Computed values

tetragonal ZrAuGa₂ (P4/mmm) by PBEsol → lowest zone-center optical phonon frequency (negative if imaginary) 67.16 1/cm
monoclinic ordered Sc₂Te₂.₅Se₀.₅ (C2) by HSE06 → formation energy referenced to the R-3c phases of Sc₂Se₃ and Sc₂Te₃ 13.54 meV atom⁻¹
monoclinic Ca₃TaO₆ (C2/m) by r2SCAN (remark: has imaginary modes; may be too low, without LO-TO splitting) → highest phonon frequency ω_max 760 1/cm
rhombohedral Ba₃Ca₃Bi₂SbH₃ (R32), at 8 gigapascals by PBEsol → average volume per atom 23.6 Å3/atom
trigonal CsLiTeCl₆ (P312), at 4 gigapascals by r2SCAN → change in cell volume -19.44 %
orthorhombic disilicon dinitride oxide (Cmc2₁), Hᵢ-P(Si) complex by PBE0 (remark: some electrons of P_Si–H_i(-4) may be the host's own; P_Si–H_i(-4) may not be converged; the host may rearrange around P_Si–H_i(-4)) → charge-state transition level (2-/4-) referenced to the VBM 6.66 eV
YPdAs (P31m), Mg substituting for As (next to 3 Pd and 6 Y), 1 in 9 by r2SCAN → energy of substitution 4.13 eV
(1 1 0)-oriented orthorhombic Fe₃Co₂Pt₄Ni surface (Pmm2), d_slab = 6.4 Å by r2SCAN → work function 4.96 eV
monoclinic TaNb₄In (C2/m) by r2SCAN → absorptive part of the interband relative permittivity at 0.5 eV 112, absorptive part of the interband relative permittivity at 0.75 eV 70, absorptive part of the interband relative permittivity at 1 eV 44, absorptive part of the interband relative permittivity at 1.25 eV 38, absorptive part of the interband relative permittivity at 1.5 eV 30, absorptive part of the interband relative permittivity at 2 eV 23
Pd4Au5Bi (C2/m) by r2SCAN → computed E_gap with SO coupling 0.00 eV
Sr2Bi2O5 (P21/m) by r2SCAN → E_hull 0.0 meV atom⁻¹, atomisation energy per atom 4.61 eV/atom, ρ_calc 6.55 g/cm3, energy of formation including the spin-orbit interaction -2.054 eV/atom [measured: Sr2Bi2O5 (phase not stated): density = 6.628 g/cm³ (from XRD lattice parameters)]
monoclinic BiRuSe (P2₁/c), F(Se) by HSE06 → charge-state transition level (+/-) referenced to the VBM 0.53 eV, charge-state transition level (+/-) under the CBM 0.41 eV
monoclinic La₈IrZn₂ (C2/m) by r2SCAN → La 5d PDOS per atom integrated over occupied states 2.4, lanthanum 5d band centre (filled states only, Fermi level at zero) -1.29 eV, La 4f PDOS per atom integrated over occupied states 0.1, lanthanum 4f band centre (filled states only, Fermi level at zero) -1.10 eV, Ir 5d PDOS per atom integrated over occupied states 8.0, iridium 5d band centre (filled states only, Fermi level at zero) -2.68 eV
monoclinic Y₂Sc₄Au₃C₃ (C2/c) by r2SCAN → density of states at the Fermi energy 0.57 per eV per atom
rhombohedral Y₆UO₁₂ (R-3) by r2SCAN → m_h (∥ ab) 3.5 m₀, hole effective mass along the c axis 9.1 m₀
SrH₂S₂, two-dimensional crystal by PBEsol+D3(BJ) → computed band gap 4.10 eV